{"compound": "C10H8Cl2CuN2", "space_group": "P-1", "method": "r2SCAN+rVV10", "fully spin-polarised energy range at the top of the valence band [eV]": 0.26, "conduction band edge splitting ΔEc between spin channels [eV]": 0.51}
{"compound": "Cs2MnAuBr6 (cesium manganese gold bromide)", "space_group": "I4/mmm", "method": "r2SCAN+U+rVV10", "fully spin-polarised energy range at the top of the valence band [eV]": 0.02, "conduction band edge splitting ΔEc between spin channels [eV]": 1.49}
{"compound": "AmCrOS2", "space_group": "C2/m", "method": "DFT-r2SCAN", "fully spin-polarised energy range at the top of the valence band [eV]": 0.31, "conduction band edge splitting ΔEc between spin channels [eV]": 0.72}
{"compound": "CsEuTaS4", "space_group": "P21/m", "method": "r2SCAN+rVV10", "fully spin-polarised energy range at the top of the valence band [eV]": 2.19, "conduction band edge splitting ΔEc between spin channels [eV]": 0.05}